[r²SCAN+rVV10] Ag2SrBaP2 [P-3m1, trigonal], 600 K: cubic-to-harmonic force ratio in percent at classical thermal displacements = 29, percentage of the inverse lifetime of heat-carrying phonons due to four-phonon collisions = 19, percentage contribution of tunneling to thermal conductivity = 7
[DFT (r2SCAN)] cubic spinel zinc orthogermanate, 300 K: cubic-to-harmonic force ratio in percent at classical thermal displacements = 16, percentage of the inverse lifetime of heat-carrying phonons due to four-phonon collisions = 8, percentage contribution of tunneling to thermal conductivity = 5
[r²SCAN+rVV10] Sn2CaTe3 [Immm, orthorhombic], 300 K: cubic-to-harmonic force ratio in percent at classical thermal displacements = 25, percentage of the inverse lifetime of heat-carrying phonons due to four-phonon collisions = 30, percentage contribution of tunneling to thermal conductivity = 16
[DFT (r2SCAN)] CaGe4O9 [C2, monoclinic], 300 K: cubic-to-harmonic force ratio in percent at classical thermal displacements = 14, percentage of the inverse lifetime of heat-carrying phonons due to four-phonon collisions = 5, percentage contribution of tunneling to thermal conductivity = 9
[r²SCAN+rVV10] AlInZnTe2Se2 [P1, triclinic], 600 K: cubic-to-harmonic force ratio in percent at classical thermal displacements = 26, percentage of the inverse lifetime of heat-carrying phonons due to four-phonon collisions = 14, percentage contribution of tunneling to thermal conductivity = 3
[DFT (r2SCAN)] RhLi3H4 [Cmcm, orthorhombic], 300 K: cubic-to-harmonic force ratio in percent at classical thermal displacements = 23, percentage of the inverse lifetime of heat-carrying phonons due to four-phonon collisions = 18
[DFT (r2SCAN)] Ru2B3 [P6_3/mmc, hexagonal], 300 K: cubic-to-harmonic force ratio in percent at classical thermal displacements = 13, percentage of the inverse lifetime of heat-carrying phonons due to four-phonon collisions = 2, percentage contribution of tunneling to thermal conductivity = 0.00
[r²SCAN+U] NiTaO4 [P2/c], at 300 K: cubic-to-harmonic force ratio in percent at classical thermal displacements = 15, percentage of the inverse lifetime of heat-carrying phonons due to four-phonon collisions = 3, percentage contribution of tunneling to thermal conductivity = 4
[DFT (r2SCAN)] Ta3GdO9 [C2/m, monoclinic], 300 K: cubic-to-harmonic force ratio in percent at classical thermal displacements = 12, percentage of the inverse lifetime of heat-carrying phonons due to four-phonon collisions = 5, percentage contribution of tunneling to thermal conductivity = 16
[DFT (r2SCAN)] Na2ZnPO5H [P2_1/c, monoclinic], 300 K: cubic-to-harmonic force ratio in percent at classical thermal displacements = 16
[r²SCAN+U] MnCaTeO6 [P312, trigonal], 600 K: cubic-to-harmonic force ratio in percent at classical thermal displacements = 19, percentage of the inverse lifetime of heat-carrying phonons due to four-phonon collisions = 7, percentage contribution of tunneling to thermal conductivity = 5
[DFT (r2SCAN)] α-moly disilicide [I4/mmm, tetragonal], 600 K: cubic-to-harmonic force ratio in percent at classical thermal displacements = 16, percentage of the inverse lifetime of heat-carrying phonons due to four-phonon collisions = 15, percentage contribution of tunneling to thermal conductivity = 1
[DFT (r2SCAN)] CrCa3N3 [Cmcm, orthorhombic], 300 K: cubic-to-harmonic force ratio in percent at classical thermal displacements = 18, percentage of the inverse lifetime of heat-carrying phonons due to four-phonon collisions = 8, percentage contribution of tunneling to thermal conductivity = 4
[r²SCAN+rVV10] BiCa2Ba2SbO [I4mm, tetragonal], 300 K: cubic-to-harmonic force ratio in percent at classical thermal displacements = 16, percentage of the inverse lifetime of heat-carrying phonons due to four-phonon collisions = 13, percentage contribution of tunneling to thermal conductivity = 5
[DFT (r2SCAN)] Mg7Si8O24 [C2/m, monoclinic], 600 K: cubic-to-harmonic force ratio in percent at classical thermal displacements = 19, percentage of the inverse lifetime of heat-carrying phonons due to four-phonon collisions = 20, percentage contribution of tunneling to thermal conductivity = 44
[DFT (r2SCAN)] MgSc2SnO6 [R3], at 300 K: cubic-to-harmonic force ratio in percent at classical thermal displacements = 15, percentage of the inverse lifetime of heat-carrying phonons due to four-phonon collisions = 3, percentage contribution of tunneling to thermal conductivity = 3
[DFT (r2SCAN)] PtRuZr2Sb2 [I-42d, tetragonal], 300 K: cubic-to-harmonic force ratio in percent at classical thermal displacements = 13, percentage of the inverse lifetime of heat-carrying phonons due to four-phonon collisions = 4, percentage contribution of tunneling to thermal conductivity = 2
[DFT (r2SCAN)] silver monoxide (AgO) [P2_1/c, monoclinic], 300 K: cubic-to-harmonic force ratio in percent at classical thermal displacements = 18, percentage of the inverse lifetime of heat-carrying phonons due to four-phonon collisions = 15, percentage contribution of tunneling to thermal conductivity = 2
[DFT (r2SCAN)] chromium heminitride (Cr2N) [P-31m, trigonal], 600 K: cubic-to-harmonic force ratio in percent at classical thermal displacements = 26, percentage of the inverse lifetime of heat-carrying phonons due to four-phonon collisions = 25, percentage contribution of tunneling to thermal conductivity = 3
[DFT (r2SCAN)] NaZnHSe [R-3m], at 300 K: cubic-to-harmonic force ratio in percent at classical thermal displacements = 27
[DFT (r2SCAN)] Zn2Sr2As3 [C2/m, monoclinic], 300 K: cubic-to-harmonic force ratio in percent at classical thermal displacements = 22, percentage of the inverse lifetime of heat-carrying phonons due to four-phonon collisions = 6, percentage contribution of tunneling to thermal conductivity = 10
[r²SCAN+U] Ti3Cr2Ca3O12 [Ia-3d, cubic], 600 K: cubic-to-harmonic force ratio in percent at classical thermal displacements = 21, percentage of the inverse lifetime of heat-carrying phonons due to four-phonon collisions = 8, percentage contribution of tunneling to thermal conductivity = 39
[DFT (r2SCAN)] SnScCuS4 [Imma, orthorhombic], 600 K: cubic-to-harmonic force ratio in percent at classical thermal displacements = 28, percentage of the inverse lifetime of heat-carrying phonons due to four-phonon collisions = 16, percentage contribution of tunneling to thermal conductivity = 14
[r²SCAN+rVV10] Ga2Te2S [Cc, monoclinic], 300 K: cubic-to-harmonic force ratio in percent at classical thermal displacements = 19, percentage of the inverse lifetime of heat-carrying phonons due to four-phonon collisions = 22, percentage contribution of tunneling to thermal conductivity = 3
[r²SCAN+rVV10] Sn3TeSe8 [R-3m, rhombohedral], 600 K: cubic-to-harmonic force ratio in percent at classical thermal displacements = 25, percentage of the inverse lifetime of heat-carrying phonons due to four-phonon collisions = 9, percentage contribution of tunneling to thermal conductivity = 12
[DFT (r2SCAN)] C2A (Ca2Al2O5) [Ima2, orthorhombic], 600 K: cubic-to-harmonic force ratio in percent at classical thermal displacements = 20, percentage of the inverse lifetime of heat-carrying phonons due to four-phonon collisions = 17, percentage contribution of tunneling to thermal conductivity = 36
[DFT (r2SCAN)] InNdBaO4 [P2_1/c, monoclinic], 300 K: cubic-to-harmonic force ratio in percent at classical thermal displacements = 17, percentage of the inverse lifetime of heat-carrying phonons due to four-phonon collisions = 15, percentage contribution of tunneling to thermal conductivity = 25
[DFT (r2SCAN)] beta-magnesium sulphate, 300 K: cubic-to-harmonic force ratio in percent at classical thermal displacements = 12, percentage of the inverse lifetime of heat-carrying phonons due to four-phonon collisions = 11, percentage contribution of tunneling to thermal conductivity = 5
[r²SCAN+U] ZnMnCr2O6 [R3], at 300 K: cubic-to-harmonic force ratio in percent at classical thermal displacements = 13, percentage of the inverse lifetime of heat-carrying phonons due to four-phonon collisions = 7, percentage contribution of tunneling to thermal conductivity = 1
[DFT (r2SCAN)] ZnCu2SiTe2S2 [C2, monoclinic], 300 K: cubic-to-harmonic force ratio in percent at classical thermal displacements = 21, percentage of the inverse lifetime of heat-carrying phonons due to four-phonon collisions = 12, percentage contribution of tunneling to thermal conductivity = 1
[DFT (r2SCAN)] AgYSeS [P2_1, monoclinic], 300 K: cubic-to-harmonic force ratio in percent at classical thermal displacements = 22, percentage of the inverse lifetime of heat-carrying phonons due to four-phonon collisions = 16, percentage contribution of tunneling to thermal conductivity = 12
[r²SCAN+rVV10] BeCd3Te4 [P-43m, cubic], 300 K: cubic-to-harmonic force ratio in percent at classical thermal displacements = 22, percentage of the inverse lifetime of heat-carrying phonons due to four-phonon collisions = 22, percentage contribution of tunneling to thermal conductivity = 2